At the r²SCAN+rVV10 level, Pnma PdSi(011) on Pna21 BeSiN2(100) shows a shortest nearest-neighbour distance across the interface of 1.78 Å and an interface dipole potential of 0.24 eV.
According to r²SCAN+rVV10, orthorhombic Cu$_{2}$GeTe$_{3}$(101) deposited on rhombohedral InSe(0001) has a shortest nearest-neighbour distance across the interface of 2.42 Å and an interface dipole potential of 0.13 eV.
At the r²SCAN+rVV10 level, Pm-3m Ca3SnO(100) on I-42d SiO2(001) shows a shortest nearest-neighbour distance across the interface of 1.61 Å.
At the r²SCAN+rVV10 level, tetragonal Fe$_{2}$B(001) deposited on rhombohedral BaSiF$_{6}$(10$\bar{1}$0) shows a shortest nearest-neighbour distance across the interface of 1.60 Å and an interface dipole potential of 1.29 eV.